Computed values

Q: What does DFT-r2SCAN give for CuAmOTe in P4/nmm?
A: The unit cell volume is 157.6 Å³ and the number of atoms in the cell is 8.

Q: What does r2SCAN50 give for Sr3CoC3P2N in Pm?
A: The conventional cell volume is 417.4 Å³, the number of atoms in the cell is 20 and the volume per atom is 20.87 Å³.